Calculations on PbSbNO2 (space group Ima2) with PBEsol yield a volume of the conventional unit cell (20 atoms) of 268.4 Å³ and a volume per atom of 13.42 Å³.
With r2SCAN+D3(BJ), we obtain for cadmium aluminate (CdAl2O4) (space group Pnma) a volume of the conventional unit cell of 260.5 Å³ and a number of atoms in the cell of 28.
Calculations on B1 barium sulfide with B3LYP yield a volume of the conventional unit cell of 274.5 Å³ and a number of atoms in the cell of 8.
Calculations on CaZn3O4 (space group R3m) with r²SCAN yield a volume of the unit cell (hexagonal axes) of 313.5 Å³ and a number of atoms in the cell of 24.
With PBEsol, we obtain for In2Ga4P2Sb3As (space group P1) a cell volume (12 atoms) of 315.5 Å³.
With r²SCAN, we obtain for Ba2Mg6Si3 (space group P-62m) a cell volume V (11 atoms) of 285.7 Å³ and a volume per atom of 25.97 Å³.
With r²SCAN, we obtain for LaIrSi (space group P213) a unit cell volume of 263.6 Å³ and a number of formula units Z of 4.
Calculations on HfZrTi2O8 (space group Cm) with PBEsol yield a volume of the unit cell (24 atoms) of 305.9 Å³.
Calculations on NdAgSe2 (space group R-3m) with r2SCAN+rVV10 yield a unit cell volume (hexagonal axes) of 300.4 Å³ and a number of formula units Z of 3.
With HISS+SOC, we obtain for Al2In2P3Sb (space group Pmm2) a cell volume V of 196.5 Å³ and a number of formula units Z of 1.
With MACE-MPA-0 (machine-learned potential), we obtain for Zr3SiSe (space group Cmcm) a volume of the unit cell of 410.0 Å³ and a number of formula units Z of 4.
Calculations on (AsF3)(BF3) (space group P21) with r2SCAN+rVV10 yield a cell volume V (16 atoms) of 248.3 Å³.
Calculations on Cu11Mg4O15 (space group Pm) with r²SCAN yield a unit-cell volume (60 atoms) of 599.4 Å³.
Calculations on Si2CGe (space group P-4m2) with r²SCAN yield a volume of the conventional unit cell of 60.56 Å³ and a number of atoms in the cell of 4.
Calculations on Ga4ScAl3O12 (space group P1) with PBEsol yield a unit cell volume of 208.5 Å³ and a number of formula units Z of 1.
With GFN1-xTB (tight binding), we obtain for Ga3Al4As7 (space group I-4m2) a unit cell volume of 634.6 Å³ and a number of formula units Z of 2.